Computed values

When a neutral H interstitial in Ca5Se4Te in I4/m (30-atom cell) is calculated with HSE06, the calculated highest occupied to lowest unoccupied eigenvalue gap is 1.433 eV, the total spin magnetic moment of the cell is 1 Bohr magnetons and the largest local magnetic moment (spin contribution) is 0.454 Bohr magnetons.
When a neutral Ge vacancy (next to 3 Ge and 1 Si) in Ge3Si in Pmmn (32-atom cell) is calculated with GFN1-xTB (tight binding), the calculated highest occupied to lowest unoccupied eigenvalue gap is 0.000 eV.
We ran LDA on monoclinic Hg₇Se₃Te₄ in Cm and found that its calculated highest occupied to lowest unoccupied eigenvalue gap is 0.000 eV.
We ran PBEsol on a neutral Ga vacancy (VGa) (site 1 of 5) in orthorhombic ordered Ga₀.₈₇₅Al₀.₁₂₅Sb in Pmm2 (32-atom supercell) and found that its calculated highest occupied to lowest unoccupied eigenvalue gap is 0.000 eV.
We ran PBEsol on a Sb-on-Ge substitution (SbGe) in orthorhombic Rb₂CdGe in Cmcm (1 out of 8) and found that its calculated highest occupied to lowest unoccupied eigenvalue gap is 0.000 eV.
When Ta substituting for Sb (5-fold site) in Sb2AsS2 in C2/m (1 in 12) is calculated with r2SCAN+D3(BJ), the calculated highest occupied to lowest unoccupied eigenvalue gap is 0.000 eV.
We ran HSE06+D3(BJ) on Sb substituting for Se (site 7 of 8) in HfZrSn2Se8 in P3m1 (1 in 32) (remark: doubtful: the run may have ended in a false, metastable or unconverged electronic or spin state) and found that its calculated highest occupied to lowest unoccupied eigenvalue gap is 0.000 eV, its total spin magnetic moment of the cell is 0.000 Bohr magnetons and its largest local magnetic moment (spin contribution) is 0.000 Bohr magnetons.
When a Bi-on-Sn substitution (BiSn) in orthorhombic ordered Sn₀.₅Ge₀.₅N in Ima2 (1 out of 8) is calculated with r²SCAN, the calculated highest occupied to lowest unoccupied eigenvalue gap is 0.000 eV.
When a Li-on-Mo substitution (LiMo) in α-molybdenum(VI) oxide (dopant: Li, 12.5%) is calculated with HSE06, the calculated highest occupied to lowest unoccupied eigenvalue gap is 1.213 eV, the total spin magnetic moment of the cell is 1 Bohr magnetons and the largest local magnetic moment (spin contribution) is 0.711 Bohr magnetons.
When As substituting for Se in MgAg2SnSe4 in I-42m (25% As) is calculated with LDA, the calculated highest occupied to lowest unoccupied eigenvalue gap is 0.000 eV.
We ran LDA on a neutral P vacancy (VP) (site 6 of 8) in monoclinic ordered In₀.₁₂₅Ga₀.₂₅Al₀.₆₂₅P in Pm (32-atom supercell) and found that its calculated highest occupied to lowest unoccupied eigenvalue gap is 0.000 eV.
We ran HSE06 on cubic ordered W₀.₂₅Mo₀.₇₅ in Fm-3m and found that its calculated highest occupied to lowest unoccupied eigenvalue gap is 0.000 eV.
When orthorhombic Cu₂GeSeTe₂ in Cmc2₁ is calculated with r²SCAN, the calculated highest occupied to lowest unoccupied eigenvalue gap is 0.015 eV.
We ran HSE06 on a N-on-O substitution (N_O) (site 5 of 7) in triclinic SrV₂P₄O₁₄ in P-1 (1 out of 28) and found that its calculated highest occupied to lowest unoccupied eigenvalue gap is 3.154 eV, its total spin magnetic moment of the cell is 7 Bohr magnetons and its largest local magnetic moment (spin contribution) is 1.651 Bohr magnetons.
We ran mBEEF on orthorhombic GaAlNP in Pmn2₁ and found that its calculated highest occupied to lowest unoccupied eigenvalue gap is 0.103 eV.
We ran RS-DDH on a neutral Cu vacancy in Li2Cu2TeO6 in C2/m (33-atom cell) (remark: doubtful: the step to a band edge, which was taken from another method's bands, may not hold here) and found that its calculated highest occupied to lowest unoccupied eigenvalue gap is 0.000 eV.
We ran PBEsol on Zn substituting for Hg (site 2 of 4) in Cd3Hg4STe6 in P1 (1 in 8) and found that its calculated highest occupied to lowest unoccupied eigenvalue gap is 0.000 eV.
When a neutral In vacancy (VIn) in tetragonal Cs₂InF₅ in P4/mmm (32-atom supercell) is calculated with DD-r2SCANH, the calculated highest occupied to lowest unoccupied eigenvalue gap is 3.415 eV, the total spin magnetic moment of the cell is 3 Bohr magnetons and the largest local magnetic moment (spin contribution) is 0.762 Bohr magnetons.
When a vanadium-on-Zn substitution (site 1 of 2) in tetragonal ordered Mg₀.₂₅Cd₀.₂₅Zn₀.₅Te in I-4 (1 out of 8) is calculated with HSE06, the calculated highest occupied to lowest unoccupied eigenvalue gap is 1.435 eV, the total spin magnetic moment of the cell is 3 Bohr magnetons and the largest local magnetic moment (spin contribution) is 2.615 Bohr magnetons.
When a Bi-on-Hg substitution (BiHg) in montroydite (mercury(II) oxide) in Pnma (dopant: Bi, 25%) is calculated with HSE06+D3(BJ), the calculated highest occupied to lowest unoccupied eigenvalue gap is 0.000 eV.
When Se substituting for I (site 1 of 2) in S4O15I2 in P1 (16.7% Se) is calculated with HSE06+D3(BJ), the calculated highest occupied to lowest unoccupied eigenvalue gap is 2.163 eV and the total spin magnetic moment of the cell is 1 Bohr magnetons.
We ran HSE06 on a Cu-on-Pd substitution (CuPd) (site 2 of 3) in tetragonal palladium sulfide (1 out of 16) and found that its calculated highest occupied to lowest unoccupied eigenvalue gap is 0.000 eV.
We ran HSE06 on Cu substituting for Pd (6-fold site) in Pd2TlSe3 in P-3m1 (1 in 12) (remark: doubtful) and found that its calculated highest occupied to lowest unoccupied eigenvalue gap is 0.000 eV.
We ran HSE06 on a Pt-on-Be substitution (PtBe) in beta-beryllium oxide (dopant: Pt, 6.25%) and found that its calculated highest occupied to lowest unoccupied eigenvalue gap is 2.198 eV, its total spin magnetic moment of the cell is 2 Bohr magnetons and its largest local magnetic moment (spin contribution) is 1.124 Bohr magnetons.
When a neutral Ge vacancy (site 1 of 14) in Ge7Si in Pm (32-atom cell) is calculated with PBEsol, the calculated highest occupied to lowest unoccupied eigenvalue gap is 0.000 eV.